Within r²SCAN+rVV10, ZrGaCuTe₃ [P2₁/m] is found to have an electric field gradient Vzz at Cu of 1.65 ×10²¹ V/m², an electric field gradient asymmetry η at the copper nucleus of 0.31, a magnitude of e²qQ/h at the Cu site of 8.76 MHz, a highest Cu NQR frequency of 4.45 MHz, an electric field gradient Vzz at Ga of -2.26 ×10²¹ V/m² and an electric field gradient asymmetry η at the gallium nucleus of 0.62.